First-principles data

r2SCAN gives an aluminum dopant on a magnesium site next to a nitrogen dopant on an oxygen site in MgO a lowest energy found relative to the nearest pair (charge 0, 3.64 Å apart) of 0.54 eV and a lowest energy found relative to the nearest pair (charge 0, 4.7 Å apart) of 0.50 eV.
r2SCAN predicts that a vacancy of O next to a vacancy of Sn in alpha-SnO (space group P4/nmm) has a lowest energy found relative to the nearest pair (charge 0, 4.24 Å apart) of 0.75 eV and a lowest energy found relative to the nearest pair (charge 0, 4.41 Å apart) of 0.24 eV.
r2SCAN predicts that Cl on O's site next to Ge on Ga's site in β-Ga2O3 (space group C2/m) has a lowest energy found relative to the nearest pair (charge +2, 3.53 Å apart) of -0.32 eV, a lowest energy found relative to the nearest pair (charge +2, 3.65 Å apart) of -0.34 eV and a lowest energy found relative to the nearest pair (charge +2, 4.4 Å apart) of -0.42 eV.